First-principles data

PET-OMAD-S (machine-learned potential) predicts that Co2IrAl3 (P-3m1) has a bulk modulus of 196 GPa.